Calculated properties

| formula | space group | system | theory | remark | result |
|---|---|---|---|---|---|
| CuPtPdNi | P4mm | - | DFT (r2SCAN) | - | Cu 3d orbital occupancy per atom 9.7; Cu 3d-band center vs. E_F (occupied states) -2.37 eV |
| orthorhombic SnCd2O4 | - | - | r2SCAN+rVV10 | - | net magnetic moment μ 0.0 Bohr magnetons per atom |
| NaCl(100) (Fm-3m)/LaSF(001) (P4/nmm) heterostructure, fit 2 | - | - | r2SCAN+rVV10 with HSE06 band edges | - | VBO (NaCl relative to LaSF) -0.971 eV; CBO (NaCl relative to LaSF) 3.36 eV |
| Bi4SnIn3 | C2/m | - | r2SCAN+rVV10 | - | worst-axis resistivity scaling figure of merit ρ_0 × λ 20.2 ×10⁻¹⁶ Ω m² |
| Zr5Sb3S | P-31m | V(Sb)^0 center, 54-atom host supercell, chemical potentials taken from the elemental phases | DFT (r2SCAN) | - | ΔE_f 3.2 eV |
| BiAg3O3 | I4_1 | Bi(i) center | r2SCAN with HSE06 band edges | further charges may be stable | ZPL for capture of a valence-band hole (initial charge state +2) 1.48 eV; E_rel (h⁺ capture at q = +2) 1.19 eV |
| LiCmO2 | P2_1/c | - | DFT (r2SCAN) | - | effective hole mass parallel to b 6.1 mₑ; hole effective mass m_h* at 13° from [001] 6.1 mₑ; hole effective mass at 13° from the normal to the bc plane 16 mₑ |
| ScTiCu4GaAl | P4/mmm | - | DFT (LDA) | doubtful: it includes the strain energy of another functional's geometry | formation energy from the elements -0.4 eV per atom |